Computed values

Within r2SCAN+rVV10 shifted to the HSE06 gap, orthorhombic AsSbSr3 (Pmmn) is found to have a refractive index for 589 nm light polarised parallel to the a-axis of 3.46, a refractive index n along [010] at λ = 589 nm of 3.50 and a refractive index along the c axis at 589 nm of 4.29.
tetragonal Be2N2Sr (I4/mcm) was studied in r2SCAN shifted to the HSE06 gap, where its n_o(589 nm) equals 2.14 and its refractive index along the c axis at 589 nm equals 2.22.
LiNpF4 (C2/c) was studied in r2SCAN shifted to the HSE06 gap, where its refractive index for 589 nm light polarised at an angle of 4° to the a-axis equals 1.56, its refractive index at 589 nm for light polarized nearly perpendicular to the ab plane equals 1.58 and its index of refraction at 589 nm for light polarized almost perpendicular to the ac-plane equals 1.60.
Within r2SCAN+rVV10 shifted to the HSE06 gap, monoclinic GaH8LiN4 (P2_1/c) is found to have a refractive index n along [010] at λ = 589 nm of 1.64, a refractive index for 589 nm light polarised at an angle of 16° to the a-axis of 1.65 and a refractive index at 589 nm at 54° to the c axis of 1.67.
Rb3KAu2H6 (P-3m1) was studied in r2SCAN shifted to the HSE06 gap, where its n_o(589 nm) equals 1.97 and its refractive index along the c axis at 589 nm equals 1.82.
Within r2SCAN shifted to the HSE06 gap, Sr(BF4)Br (Pmn21) is found to have a refractive index for 589 nm light polarised parallel to the a-axis of 1.63, a refractive index n along [010] at λ = 589 nm of 1.61 and a refractive index along the c axis at 589 nm of 1.61.
Within r2SCAN+U shifted to the HSE06 gap, orthorhombic MgMn2O9P2 (Pnma) is found to have a refractive index for 589 nm light polarised parallel to the a-axis of 1.92, a refractive index n along [010] at λ = 589 nm of 2.06 and a refractive index along the c axis at 589 nm of 1.88.
monoclinic CuMgO7V2 (P2/c) was studied in r2SCAN shifted to the HSE06 gap, where its refractive index at 589 nm nearly normal to the bc plane equals 1.96, its refractive index n along [010] at λ = 589 nm equals 2.15 and its refractive index at 589 nm at 3° to the c axis equals 2.20.
Within r2SCAN shifted to the HSE06 gap, trigonal BaO2SrTe2Zn2 (P3m1) is found to have a n_o(589 nm) of 2.57 and a refractive index along the c axis at 589 nm of 2.28.
Within r2SCAN+U shifted to the HSE06 gap, RbK2CoO4 (I-42m) is found to have a n_o(589 nm) of 2.26 and a refractive index along the c axis at 589 nm of 1.87.
Within r2SCAN shifted to the HSE06 gap, rhombohedral As3CsHf2O12 (R-3c) is found to have a n_o(589 nm) of 1.72 and a refractive index along the c axis at 589 nm of 1.75.
rhombohedral barium magnesium carbonate (BaMg(CO3)2) (R-3) was studied in r2SCAN shifted to the HSE06 gap, where its n_o(589 nm) equals 1.71 and its refractive index along the c axis at 589 nm equals 1.54. In experiments on BaMg(CO3)2 (norsethite), the refractive index is 1.519 (at 589 nm, along c). In experiments on BaMg(CO3)2 (norsethite, R32), the refractive index is 1.694 (at 589 nm, in the basal plane).
Within r2SCAN shifted to the HSE06 gap, Rb3TlF6 (I4/mmm) is found to have a n_o(589 nm) of 1.45 and a refractive index along the c axis at 589 nm of 1.44.
Sr2H2Po (I4/mmm) was studied in r2SCAN shifted to the HSE06 gap with spin–orbit coupling, where its n_o(589 nm) equals 2.70 and its refractive index along the c axis at 589 nm equals 2.96.
Within r2SCAN shifted to the HSE06 gap, triclinic CaCuO7P2 (P-1) is found to have a n(589 nm, E ⊥ ab) of 1.62, a refractive index for 589 nm light polarised at an angle of 21° to the a-axis of 1.72 and a refractive index at 589 nm for light polarized at 13° to b of 1.74.
tetragonal Ge2HfO8Ti (I-4m2) was studied in r2SCAN shifted to the HSE06 gap, where its n_o(589 nm) equals 2.09 and its refractive index along the c axis at 589 nm equals 2.18.
Within r2SCAN+U shifted to the HSE06 gap, monoclinic MoO6Si2 (C2/c) is found to have a refractive index n along [010] at λ = 589 nm of 1.92, a refractive index for 589 nm light polarised at an angle of 24° to the a-axis of 1.96 and a refractive index at 589 nm at 44° to the c axis of 2.03.
rhombohedral Li3S8Sc3Zr (R-3m) was studied in r2SCAN shifted to the HSE06 gap, where its n_o(589 nm) equals 2.86 and its refractive index along the c axis at 589 nm equals 2.55.
Within r2SCAN+rVV10 shifted to the HSE06 gap, K2TlAsCl6 (R3) is found to have a n_o(589 nm) of 2.12 and a refractive index along the c axis at 589 nm of 2.10.
rhombohedral MnO6SnY2 (R3) was studied in r2SCAN+U shifted to the HSE06 gap, where its n_o(589 nm) equals 2.01 and its refractive index along the c axis at 589 nm equals 1.96.
Within r2SCAN shifted to the HSE06 gap, tetragonal Ag2CeO2Te2U (P4mm) is found to have a n_o(589 nm) of 2.82 and a refractive index along the c axis at 589 nm of 2.62.
Within r2SCAN shifted to the HSE06 gap, DyHoO2Te (P21/m) is found to have an index of refraction for 589 nm light polarized perpendicular to the bc-plane of 2.41, a refractive index n along [010] at λ = 589 nm of 2.48 and a refractive index along the c axis at 589 nm of 2.59.
Within r2SCAN shifted to the HSE06 gap, tetragonal F8IrK3 (I4/mmm) is found to have a n_o(589 nm) of 1.60 and a refractive index along the c axis at 589 nm of 1.61.
monoclinic Mn3O10Si3 (C2/c) was studied in r2SCAN+U shifted to the HSE06 gap, where its refractive index for 589 nm light polarised at an angle of 20° to the a-axis equals 1.76, its refractive index n along [010] at λ = 589 nm equals 1.87 and its refractive index at 589 nm at 17° to the c axis equals 1.92.
monoclinic Na2Zn2(C2O4)3·2H2O (P2_1/c) was studied in r2SCAN+rVV10 shifted to the HSE06 gap, where its refractive index at 589 nm at 9° to the c axis equals 1.51, its refractive index n along [010] at λ = 589 nm equals 1.63 and its refractive index at 589 nm nearly normal to the bc plane equals 1.65.
orthorhombic LaS3Sc (Pnma) was studied in r2SCAN shifted to the HSE06 gap, where its refractive index for 589 nm light polarised parallel to the a-axis equals 2.80, its refractive index n along [010] at λ = 589 nm equals 2.75 and its refractive index along the c axis at 589 nm equals 2.75.
Rb3NaMn2Cl8 (P-3m1) was studied in r2SCAN+U+rVV10 shifted to the HSE06 gap, where its n_o(589 nm) equals 1.62 and its refractive index along the c axis at 589 nm equals 1.66.
tetragonal Ba2CrMoO6 (I4/mmm) was studied in r2SCAN+U shifted to the HSE06 gap, where its n_o(589 nm) equals 2.54 and its refractive index along the c axis at 589 nm equals 2.77.
Within r2SCAN+rVV10 shifted to the HSE06 gap, monoclinic Ag2BrCl2Rb (P2_1/m) is found to have a refractive index n along [010] at λ = 589 nm of 1.90, a refractive index at 589 nm at 33° to the c axis of 1.91 and a refractive index for 589 nm light polarised at an angle of 15° to the a-axis of 1.95.
Within r2SCAN+rVV10 shifted to the HSE06 gap, monoclinic C7H5N3S2 (P2_1/c) is found to have a n(589 nm, E ⊥ ab) of 1.68, a refractive index for 589 nm light polarised parallel to the a-axis of 2.28 and a refractive index n along [010] at λ = 589 nm of 2.43.
Within r2SCAN+rVV10 shifted to the HSE06 gap, monoclinic Au2P2Rb2S6 (C2/m) is found to have a refractive index for 589 nm light polarised at an angle of 6° to the a-axis of 2.32, a refractive index n along [010] at λ = 589 nm of 2.45 and a refractive index at 589 nm for light polarized nearly perpendicular to the ab plane of 2.46.
tetragonal Cu2EuF8K (I422) was studied in r2SCAN shifted to the HSE06 gap, where its n_o(589 nm) equals 1.55 and its refractive index along the c axis at 589 nm equals 1.59.